First-principles data

E-phase Al18Cr2Mg3 by r2SCAN -> shear modulus G 59.1 GPa, E-modulus 145 GPa, Poisson ratio 0.23, crystal density 2.94 g/cm3, K 88.0 GPa, universal anisotropy 0.06; vs measured: density = 2.8 g/cm³ (experimental, not X-ray)
neodymium palladium antimonide NdPdSb2 in P4/nmm by r2SCAN -> shear modulus G 32.0 GPa, E-modulus 83.7 GPa, Poisson ratio 0.31, crystal density 8.24 g/cm3, K 71.9 GPa, universal anisotropy 0.03
strontium europium indium nitride Sr2Eu2In2N in I4_1/amd by r2SCAN+rVV10 -> shear modulus G 26 GPa, E-modulus 64 GPa
intermetallic CaAg2Ga in Pnma by r2SCAN -> shear modulus G 23 GPa, E-modulus 61 GPa
barium hafnium sulfide Ba6Hf5S16 in I4/mmm by r2SCAN+rVV10 -> shear modulus G 41.8 GPa, E-modulus 106 GPa, Poisson ratio 0.27, crystal density 5.42 g/cm3, K 76.1 GPa, universal anisotropy 0.45
intermetallic Hf2FeRu in P4/mmm by r2SCAN -> shear modulus G 97.0 GPa, E-modulus 247 GPa, Poisson ratio 0.27, crystal density 13.2 g/cm3, K 183 GPa, universal anisotropy 0.40
copper oxide Cu2O3 in R-3c by r2SCAN -> shear modulus G 94.0 GPa, E-modulus 245 GPa, Poisson ratio 0.30, crystal density 6.20 g/cm3, K 208 GPa, universal anisotropy 0.06
lanthanum yttrium tantalum oxide LaY2TaO7 in Cmcm by r2SCAN -> shear modulus G 92.8 GPa, E-modulus 235 GPa, Poisson ratio 0.27, crystal density 6.68 g/cm3, K 166 GPa, universal anisotropy 0.02
tantalum ruthenium aluminum carbide Ta3RuAl2C in Fd-3m by r2SCAN -> shear modulus G 161 GPa, E-modulus 396 GPa, Poisson ratio 0.23, crystal density 11.9 g/cm3, K 243 GPa, universal anisotropy 0.01
calcium thorium oxide Ca6ThO8 in Fm-3m by r2SCAN -> shear modulus G 60 GPa, E-modulus 149 GPa
C2SiV4 in Cmcm by r2SCAN -> shear modulus G 127 GPa, E-modulus 324 GPa, Poisson ratio 0.28, crystal density 5.59 g/cm3, K 242 GPa, universal anisotropy 0.74
Cd5OS4 in I-4 by r2SCAN -> shear modulus G 17 GPa, E-modulus 47 GPa
ZrRhGa2 in Cmcm by r2SCAN -> shear modulus G 64.2 GPa, E-modulus 169 GPa, Poisson ratio 0.32, crystal density 8.43 g/cm3, K 151 GPa, universal anisotropy 0.72
BaAg2O4 in I41/a by r2SCAN -> shear modulus G 30.7 GPa, E-modulus 83.2 GPa, Poisson ratio 0.36, crystal density 6.55 g/cm3, K 90.3 GPa, universal anisotropy 1.7
manganese chromium vanadium oxide MnCr2VO6 in P1 by r2SCAN+U -> shear modulus G 92.7 GPa, E-modulus 242 GPa, Poisson ratio 0.30, crystal density 5.04 g/cm3, K 205 GPa, universal anisotropy 0.06
bismuth platinum oxide BiPt3O4 in Pm-3n by r2SCAN -> shear modulus G 18.7 GPa, E-modulus 54.3 GPa
CoO6Si2Zn in C2/c by r2SCAN+U -> shear modulus G 58 GPa, E-modulus 147 GPa
LiNbO2 in P-6m2 by r2SCAN -> shear modulus G 97 GPa, E-modulus 243 GPa
mercury tin sulfide HgSnS in P2_1/m by r2SCAN+rVV10 -> shear modulus G 8 GPa, E-modulus 20 GPa
ScMg3Pt4 in Pmma by r2SCAN -> shear modulus G 38 GPa, E-modulus 104 GPa
silver bismuth sulfide AgBiS2 in R-3m by r2SCAN -> shear modulus G 18 GPa, E-modulus 50 GPa
yttrium palladium antimonide YPd7Sb2 in I4/mmm by r2SCAN -> shear modulus G 33.2 GPa, E-modulus 91.8 GPa, Poisson ratio 0.38, crystal density 9.69 g/cm3, K 130 GPa, universal anisotropy 2.0
ytterbium copper antimonide YbCuSb in P6_3/mmc by r2SCAN -> shear modulus G 38.0 GPa, E-modulus 94.8 GPa, Poisson ratio 0.25, crystal density 8.89 g/cm3, K 56.8 GPa, universal anisotropy 0.50
lanthanum iridium gallium silicide LaIr2GaSi in I4mm by r2SCAN -> shear modulus G 87.6 GPa, E-modulus 218 GPa, Poisson ratio 0.24, crystal density 11.3 g/cm3, K 140 GPa, universal anisotropy 0.20
strontium copper gallium germanide Sr2Cu3GaGe4 in P-4m2 by r2SCAN -> shear modulus G 36.5 GPa, E-modulus 94.4 GPa, Poisson ratio 0.29, crystal density 6.39 g/cm3, K 75.9 GPa, universal anisotropy 0.23
intermetallic Pd3Au3Hg2Cd5 in C2/m by r2SCAN -> shear modulus G 18 GPa, E-modulus 51 GPa
LaMg3Ga2 in P6/mmm by r2SCAN -> shear modulus G 30 GPa, E-modulus 76 GPa
intermetallic AgZn7Ga4 in P-3m1 by r2SCAN -> shear modulus G 20.3 GPa, E-modulus 56.1 GPa, Poisson ratio 0.38, crystal density 7.44 g/cm3, K 77.1 GPa, universal anisotropy 3.9
intermetallic Ni4IrZn5 in P4/mmm by r2SCAN -> shear modulus G 56.2 GPa, E-modulus 153 GPa, Poisson ratio 0.36, crystal density 10.4 g/cm3, K 180 GPa, universal anisotropy 9.4
strontium zinc silicide Sr2Zn3Si in Fmmm by r2SCAN -> shear modulus G 29.5 GPa, E-modulus 72.7 GPa, Poisson ratio 0.23, crystal density 4.53 g/cm3, K 43.3 GPa, universal anisotropy 0.55
intermetallic Ba2Pd5Ag5 in Pmmm by r2SCAN -> shear modulus G 38.1 GPa, E-modulus 99.8 GPa, Poisson ratio 0.31, crystal density 8.98 g/cm3, K 87.2 GPa, universal anisotropy 0.17
tantalum vanadium sulfide TaV5S2 in Immm by r2SCAN -> shear modulus G 88.3 GPa, E-modulus 225 GPa, Poisson ratio 0.27, crystal density 7.51 g/cm3, K 162 GPa, universal anisotropy 0.22